## Ni7B [C2/m]
r²SCAN results
formation energy from the elements: -0.08 eV/atom

## trigonal InZrS3 [P-3m1]
rev-vdW-DF2 results
formation energy from the elements: -1.18 eV/atom